Q: What does DFT-LDA give for Hf2SnSiO8 (space group I-4m2) (+2% biaxial strain in the (001) plane) (remark: doubtful)?
A: The longest Hf–neighbour distance in the first coordination sphere is 2.207 Å.

Task: estimate the GGA-PBEsol result for HfZrNbN$_3$ (space group Imm2) (+1% uniaxial strain parallel to [100]).
Answer: longest Hf–neighbour distance in the first coordination sphere 2.228 Å and average lateral strain -0.283 %